According to PET-OMat-S (machine-learned potential), SrAs2O6 (P-31m, trigonal) has a volume of the unit cell of 116.9 Å³, a number of formula units Z of 1 and a volume per atom of 12.98 Å³.
At the optB86b-vdW level, full-Heusler SnNi2Hf shows a volume of the unit cell of 242.7 Å³, a number of atoms in the cell of 16 and a volume per atom of 15.17 Å³.
At the PET-OMAD-S (machine-learned potential) level, CuRu2Hf (P4/mmm, tetragonal) shows a volume of the unit cell (4 atoms) of 57.19 Å³.
According to HSE, melilite-type ZnSr2Ge2OS6 has a volume of the unit cell (Z = 2) of 557.9 Å³.
According to r²SCAN, Zn2CuRu (Pm-3m, cubic) has a volume of the unit cell of 208.2 Å³, a number of atoms in the cell of 16 and a volume per atom of 13.01 Å³.
At the r²SCAN+D3(BJ) level, Sn3TiS3Se5 (P3m1, trigonal) shows a volume of the unit cell of 289.0 Å³ and a number of formula units Z of 1.
At the GGA-PBEsol level, InCoY (C2/m, monoclinic) shows a volume of the unit cell (Z = 4) of 239.5 Å³.
At the r²SCAN level, Bi3Ga2K (P-42_1m, tetragonal) shows a volume of the unit cell (12 atoms) of 364.6 Å³.
According to r²SCAN+rVV10, VTi2AgSe6 (P312, trigonal) has a volume of the unit cell (10 atoms) of 216.9 Å³.
At the RPBE level, TaHfC (R3m, rhombohedral) shows a volume of the unit cell (hexagonal axes, 9 atoms) of 138.5 Å³ and a volume per atom of 15.39 Å³.
According to r²SCAN+rVV10, AlRe2 (I4/mmm, tetragonal) has a volume of the unit cell (6 atoms) of 84.60 Å³.
According to r²SCAN, eitelite Na2MgC2O6 has a volume of the unit cell (hexagonal axes) of 339.9 Å³ and a number of atoms in the cell of 33.
At the r²SCAN level, CsAsTeO6 (P312, trigonal) shows a volume of the unit cell of 150.6 Å³, a number of atoms in the cell of 9 and a volume per atom of 16.73 Å³.
At the r²SCAN-L level, AlB2-type UB2 shows a volume of the unit cell (3 atoms) of 33.45 Å³.
According to GGA-PBEsol, LaSi2TaO8 (I-4m2, tetragonal) has a volume of the unit cell (Z = 2) of 284.3 Å³.
According to r²SCAN, EuIrGa2 (Cmcm) has a volume of the unit cell (Z = 4) of 320.6 Å³.
According to r²SCAN, SnRa2Cs2Te (P2_1/m, monoclinic) has a volume of the unit cell of 616.8 Å³ and a number of formula units Z of 2.
According to r²SCAN, GaAs3O9 (Cc, monoclinic) has a volume of the unit cell (52 atoms) of 694.2 Å³ and a volume per atom of 13.35 Å³.
According to GGA-PBEsol, 2H-CuInO2 (P63/mmc) has a volume of the unit cell (8 atoms) of 109.5 Å³ and a volume per atom of 13.69 Å³.
According to PET-OMAD-S (machine-learned potential), AlInMg6 (P4/mmm, tetragonal) has a volume of the unit cell of 169.9 Å³, a number of formula units Z of 1 and a volume per atom of 21.24 Å³.
At the GGA-PBE level, VAlO3 (R32, rhombohedral) shows a volume of the unit cell (hexagonal axes, Z = 6) of 284.1 Å³.
At the r²SCANh level, TlZn15Si16As16P16 (C2, monoclinic) shows a volume of the unit cell (128 atoms) of 2593 Å³.
According to WC, ScYN2 (P4/mmm, tetragonal) has a volume of the unit cell (Z = 1) of 51.68 Å³ and a volume per atom of 12.92 Å³.
At the r²SCAN level, Al3NiSc2 (R-3m, rhombohedral) shows a volume of the unit cell (hexagonal axes, 18 atoms) of 299.0 Å³.
At the r²SCAN level, W2Ge (I4/mcm) shows a volume of the unit cell of 183.1 Å³ and a number of formula units Z of 4.
At the HSE06+D3 level, ZrCl2 (P63/mmc) shows a volume of the unit cell of 122.3 Å³ and a number of formula units Z of 2.
At the r²SCAN+rVV10 level, BeB12N2 (C2/c, monoclinic) shows a volume of the unit cell of 424.2 Å³ and a number of formula units Z of 4.
At the BLYP level, AgLi3Cl4 (R3m, rhombohedral) shows a volume of the unit cell (hexagonal axes) of 587.3 Å³, a number of atoms in the cell of 24 and a volume per atom of 24.47 Å³.
According to GGA-PBEsol, SrSnPCl (R3m) has a volume of the unit cell (hexagonal axes, Z = 3) of 344.6 Å³.
At the r²SCAN+rVV10 level, InScZnTe3 (Pnma, orthorhombic) shows a volume of the unit cell (Z = 4) of 709.7 Å³.
According to GGA-PBE, BiSc3 (Pm-3m, cubic) has a volume of the unit cell (Z = 1) of 96.00 Å³.
At the r²SCAN+rVV10 level, InBP2 (P-3m1, trigonal) shows a volume of the unit cell of 135.3 Å³, a number of atoms in the cell of 8 and a volume per atom of 16.91 Å³.